First-principles data

orthorhombic BaSrTi2O6 (No. 38) by PBE → volume of the conventional unit cell 256.5 Å³, number of atoms in the cell 20